Computed values

Cl9 Cs3 Pu2 Tl1 (space group C2/m)
functional: r2SCAN+rVV10
magnetisation: 0.24 T
spin polarisation at Fermi level: 100 %

Eu1 Mo2 Na1 O8 (space group I-4)
functional: r2SCAN
magnetisation: 0.45 T

Co4 Ni8 Rh1 (space group C2/m)
functional: r2SCAN
magnetisation: 1.19 T
spin polarisation at Fermi level: -69 %

La1 Mo4 O14 Y3 (space group P-1)
functional: r2SCAN+U
magnetisation: 0.33 T

Gd1 K1 O6 Ra1 W1 (space group F-43m)
functional: r2SCAN
magnetisation: 0.54 T

Bi1 La1 Y1 (space group Cmcm)
functional: r2SCAN+rVV10
magnetisation: 0.10 T
spin polarisation at Fermi level: 34 %

Cu4 Pd15 Pt1 (space group P4/mmm)
functional: r2SCAN
magnetisation: 0.11 T
spin polarisation at Fermi level: -19 %

CaFe3O(PO4)3 (space group P21/m)
functional: r2SCAN+U
magnetisation: 0.24 T